First-principles data

Task: estimate the WC result for tetragonal Sc3MnIn2 (P4/mmm, No. 123).
Answer: mean density of states in a window of roughly ±0.2 eV centred on E_F 0.800 states/eV per atom, spin polarization ratio near the Fermi energy -35.76 % and highest spin magnetic moment among all atomic sites 0.963 Bohr magnetons

Q: What does r2SCAN+DMFT at 600 K with a fixed double counting give for orthorhombic CoB (Pnma, No. 62)?
A: The magnetic-ion character at the poorer band edge in DMFT, set to 0 if gapless or if a wide band determines the gap is 0.00 %.

Q: What does r2SCAN+rVV10 give for triclinic C24H36N10Ni (P-1, No. 2)?
A: The calculated energy gap is 2.1 eV.

Q: What does HSE06 give for Th3P4-type Zr3N4 (+2% (001) biaxial strain, out-of-plane dimension fixed)?
A: The lowest zone-centre optic mode frequency (negative when imaginary) is 114.3 1/cm.

Task: estimate the r2SCAN+rVV10 result for monoclinic Ca3RhBi3 (C2/m, No. 12).
Answer: DOS at the Fermi level (SOC included) 0.56 per eV per atom

Q: What does r2SCAN give for tetragonal LaAg2Al4Si (P4/nmm, No. 129)?
A: The nearest-neighbour Ag–Si distance is 2.48 Å, the nearest-neighbour Al–Si distance is 2.59 Å, the nearest-neighbour Ag–Al distance is 2.61 Å and the nearest-neighbour La–Si distance is 3.32 Å.

Task: estimate the MACE-MPA-0 (machine-learned potential) result for V2MoAu (P4/nmm).
Answer: average volume per atom 15 Å^3/atom

Q: What does r2SCAN+rVV10 and r2SCAN give for monoclinic Sr2ZnSbN (P21/m, No. 11)?
A: The average longitudinal optical (LO) phonon energy is 32 meV.

Q: What does r2SCAN+SOC give for monoclinic Ag2CdSiSe2S2 (C2, No. 5) (remark: The undoped crystal's own electrons and holes change the coefficient by 10 μV/K or more up to 10¹⁸ per cm³ at 900 K, and the second set's often at heavier doping and lower temperature too. Those values hang on the gap, and on giving electrons and holes the same relaxation time. r2SCAN usually makes a gap too narrow. HSE06 gives these bands a gap of 1.70 eV)?
A: The S (undoped, τ ∝ 1/DOS, 600 K) is -894 μV/K and the S (undoped, τ ∝ 1/DOS, 900 K) is -588 μV/K.

Q: What does r2SCAN+rVV10 give for Tl3DyY2Se6 (C2/m)?
A: The average volume per atom is 28 Å^3/atom.

Q: What does r2SCAN+U give for gillespite-type CaCrSi4O10 (for T = 300 K)?
A: The κ-weighted median phonon lifetime for transport along the least conductive direction is 2.2 ps.

Q: What does r2SCAN give for tetragonal HfNiIrGa (I-4m2, No. 119)?
A: The asymmetry parameter η of the Hf EFG tensor is 0.00, the zz component of the Ni electric-field-gradient tensor in its principal axis system is -5.40 ×10²¹ V/m² and the asymmetry parameter η of the Ni EFG tensor is 0.00.